First-principles data

r²SCAN+rVV10 predicts that KNa2Ag3Cl6 [C2/m] has an average Bader charge of K of 0.82 e, an average Bader charge of Na of 0.88 e, an average Bader charge of Ag of 0.61 e and an average Bader charge of Cl of -0.74 e.
r²SCAN+U predicts that K2Co(H2P2O7)2·2H2O [P-1] has a shear modulus G of 13.6 GPa, an E of 34.7 GPa, a Poisson's ratio (μ) of 0.27, a mass density of 2.44 g/cc, a bulk modulus B of 23.6 GPa and a universal anisotropy of 1.9.